Pb4SSe2Te (space group Cccm) by mTASK (remark: doubtful) => optical constant k at λ = 589 nm 0.194
orthorhombic GaAlTa4 (space group #65) by PBEsol (remark: doubtful: two programs disagree under PBEsol) => optical constant k at λ = 589 nm 3.138
tetragonal CoHfC2 (space group #129) by PBEsol (remark: doubtful: two programs disagree under PBEsol) => optical constant k at λ = 589 nm 2.836, optical constant k at λ = 193 nm 2.135